{"formula": "AgIr7 intermetallic", "sg": "P4/mmm", "xc": "DFT (PBEsol)", "volume of the conventional unit cell (8 atoms) [Å³]": 114.9}
{"formula": "strontium zirconium lead oxide Sr2ZrPbO6", "sg": "P21/c", "xc": "DFT (PBEsol)", "volume of the conventional unit cell (Z = 2) [Å³]": 281.5, "volume per atom [Å³]": 14.07}